Simulation summary

EAM (force field) run on orthorhombic AuPd4 (Immm) finished: unit cell volume = 151.7 Å³, number of formula units Z = 2
r2SCAN+rVV10 run on 6R-TaS2 finished: unit cell volume (hexagonal axes, Z = 6) = 348.3 Å³
DFT (LDA) run on tetragonal CuPN2 (I-42d) finished: unit-cell volume = 148.0 Å³, number of atoms in the cell = 16
BEEF-vdW run on 1T-NbSe2 (P-3m1) finished: conventional cell volume (3 atoms) = 69.57 Å³
vdW-DF-cx run on alpha-AuTi finished: unit cell volume (4 atoms) = 66.05 Å³
PET-OMAD-S (machine-learned potential) run on trigonal Hg2Pb2SSe3 (P3m1) finished: cell volume (8 atoms) = 256.9 Å³
PBE+D3(BJ) run on trigonal W4Se5Te3 (P3m1) finished: cell volume = 256.0 Å³, number of formula units Z = 1
DFT-r2SCAN run on orthorhombic GaLaSr2S5 (Fmmm) finished: unit-cell volume (Z = 8) = 1726 Å³